DFT results

crystal & space group & theory & remark & result \\
\hline
LaYNi2O6 & Pmc21 & PBE+U & another spin order may be lower & net magnetic moment 2.0 μB/formula unit \\
VMoF6 & R-3 & EV93 & - & net magnetic moment 5.00 μB/formula unit \\
InGa16Al15As32 & I-42m & r²SCANh & - & net magnetic moment 0.00 μB/formula unit \\
Hf4 N7 Y4 & P-3m1, No. 164 & r²SCAN & - & net magnetisation per formula unit 0.00 μ_B \\